We ran DFT (r2SCAN) on ZrNiPtIn (F$\bar{4}$3m) and found that its interband ε2 (3 eV) is 12 and its interband ε2 (5 eV) is 8.1.
When Ba$_2$Mg$_3$In$_5$ (P$\bar{4}$m2) is calculated with DFT (r2SCAN), the interband ε2 (0.5 eV) is 32, the interband ε2 (0.75 eV) is 18, the interband ε2 (1 eV) is 18, the interband ε2 (1.25 eV) is 21, the interband ε2 (1.5 eV) is 22 and the interband ε2 (2 eV) is 19.
When Bi$_2$SbTe (R$\bar{3}$m) is calculated with r2SCAN+rVV10, the bulk modulus is 57 GPa.
When MgAg2SbS4 (I-42m) is calculated with PET-OMat-S (machine-learned potential), the bulk modulus is 49 GPa.
We ran r2SCAN+rVV10 on C$_{24}$H$_{26}$Cl$_2$CoN$_4$O$_{16}$ (P$\bar{1}$) and found that its field gradient Vzz (Co) is -12.6 ×10²¹ V/m², its field gradient's asymmetry (Co) is 0.20, its quadrupole coupling size (Co) is 128 MHz, its highest NQR line (Co) is 27.4 MHz, its field gradient Vzz (Cl) is 1.03 ×10²¹ V/m² and its field gradient's asymmetry (Cl) is 0.89.
When MgHg$_2$STe$_2$ (Cm) (at 1 GPa) is calculated with DFT (PBEsol), the volume is 29.9 Å³ per atom.
When Ba2Cu2Cd2S5 (C2/m) (at 300 K) is calculated with DFT (r2SCAN), the cubic forces at classical thermal displacements percent of harmonic is 25, the four phonon percent of heat carrying phonons scattering is 15 and the tunnelling percent of conductivity is 9.
When α-Sn (Fd-3m) (at 600 K) is calculated with DFT (r2SCAN), the frequency below which heat is carried (50%) is 29 cm-1 and the frequency below which heat is carried (90%) is 71 cm-1.
We ran DFT (r2SCAN) on La5Ag4Zn (P4/mmm) and found that its field gradient Vzz (Zn) is 0.94 ×10²¹ V/m², its field gradient's asymmetry (Zn) is 0.00, its quadrupole coupling size (Zn) is 2.77 MHz and its highest NQR line (Zn) is 0.830 MHz.
We ran r2SCAN+rVV10 on CaBi$_2$O(BO$_3$)$_2$ (Pnma) and found that its theoretical band gap is 3.74 eV.
We ran DFT (r2SCAN) on TlAlGeO4 (P31c) and found that its mean Bader basin volume (Tl) is 29.3 Å³, its mean Bader basin volume (Al) is 3.5 Å³, its mean Bader basin volume (Ge) is 7.6 Å³ and its mean Bader basin volume (O) is 17.2 Å³.
When KSmP$_4$O$_{12}$ (C2/c) is calculated with r2SCAN shifted to the HSE06 gap (remark: 4f levels left out), the onset of direct absorption at 1 per μm is 8.03 eV, the theoretical onset above band gap is 0.58 eV, the onset of direct absorption at 10 per μm is 8.79 eV, the direct absorption at 589 nm is 0.00 per μm and the efficiency of an ideal solar cell 0.5 μm thick by direct absorption is 0.0 %.
We ran DFT (r2SCAN) on Ca$_3$Zr$_2$O$_7$ (Cmcm) and found that its mean electronic permittivity is 3.99.
When I-42d AgAlTe2(101) on P63/m Sr3GaN3(10-11) is calculated with r2SCAN+rVV10, the work of separation is 1.20 J/m², the shortest distance across is 1.76 Å and the interface dipole is 2.60 eV.
We ran DFT (r2SCAN) on La$_2$Sc$_3$Ni$_5$ (Pmmn) and found that its net magnetic moment is 0.00 μB per atom.
When the Tl$_4$Nb$_2$S$_{11}$ (110) surface (P$\bar{1}$) (terminated by TlS$_3$ over Tl, from the bulk band edges) is calculated with r2SCAN+rVV10, the surface electron affinity is 3.75 eV.
We ran DFT (r2SCAN) on the (010) surface of Bi2OS2 (Cmc21) (ending in S over Bi) and found that its empty surface states below conduction bottom is 0.44 eV and its tensile surface stress averaged over directions is 0.5 N/m.
We ran DFT (r2SCAN) on Ti$_3$Ir$_2$Cu (Cmmm) and found that its shear modulus is 74.6 GPa, its Young's modulus is 200 GPa, its Poisson ratio is 0.34, its density is 11.2 g/cm³, its hydrostatic bulk modulus is 210 GPa and its universal anisotropy index is 1.4.
When K$_2$AgCl (Cmcm) is calculated with DFT (LDA), the formation energy is -1.04 eV per atom.
We ran DFT (r2SCAN) on Sc$_4$Ru$_2$PtSn (R$\bar{3}$m) and found that its states at the Fermi level is 0.38 per eV per atom.
When F on Te's site in stannite Cu2ZnSiTe4 (I-42m) is calculated with r2SCAN+rVV10 with HSE06 band edges, the transition level above valence band (+1/-1) is 0.88 eV and the transition level below conduction band (+1/-1) is 0.16 eV.
When B20 RuGe is calculated with DFT (r2SCAN), the elastic constant (C11) is 261 GPa, the elastic constant (C12) is 150 GPa and the elastic constant (C44) is 124 GPa.
When Rb$_3$CmO$_4$ (P2/c) is calculated with DFT (r2SCAN), the volume is 20.1 Å³ per atom.
When a CaS (100)/TlInS$_2$ (0001) stack is calculated with r2SCAN+rVV10 with HSE06 band edges, the valence offset (film less substrate) is -1.06 eV and the conduction offset (film less substrate) is 1.55 eV.
When the (11-20) surface of BaCaNi4Ge2 (P-6m2) (6.1 Å film) is calculated with r2SCAN+rVV10 (remark: doubtful: it includes the strain energy of another functional's geometry), the surface energy is 1.36 J/m².
We ran r2SCAN with HSE06's shift on amorphous Si76K24 oxide (remark: a learned potential made the glass) and found that its theoretical Tauc gap is 6.438 eV and its refractive index at 633 nm is 1.465.
When a Si monovacancy (V$_{\mathrm{Si}}$) in IrSiS (P2$_1$/c) is calculated with r2SCAN with HSE06 band edges (remark: further charges may be stable), the unpaired electrons (charge +1) is 1 and the unpaired electrons (charge -1) is 1.
When C$_{14}$H$_{14}$BrFO (P1) is calculated with r2SCAN+rVV10, the electrons per atom (filled shells, Br 4p) is 5.0, the band centre from the valence band top (filled shells, Br 4p) is -2.57 eV, the electrons per atom (filled shells, F 2p) is 5.2 and the band centre from the valence band top (filled shells, F 2p) is -5.98 eV.
When Sr$_4$Hf$_3$IrO$_{12}$ (P$\bar{1}$) is calculated with DFT (r2SCAN), the states at the Fermi level per eV per atom of its element (Sr 4d) is 0.009, the states at the Fermi level per eV per atom of its element (Hf 5d) is 0.025, the states at the Fermi level per eV per atom of its element (Ir 5d) is 1.00 and the states at the Fermi level per eV per atom of its element (O 2p) is 0.049.
We ran DFT (r2SCAN) on MgIn3SnP5 (P1) and found that its electronic permittivity by r2SCAN is 9.03.
When Ni2GeS4 (Fd-3m) (+3% biaxial strain in the (001) plane, other dimensions held) is calculated with DFT (PBEsol), the density of states within about 0.4 eV of the Fermi level is 0.697 states/eV per atom, the energy relative to the unstrained cell is 17.87 meV/atom and the mean in-plane stress, positive in tension is 5.388 GPa.
We ran DD-r2SCANH with spin-orbit coupling on cubic spinel zinc indate and found that its theoretical band gap is 3.92 eV.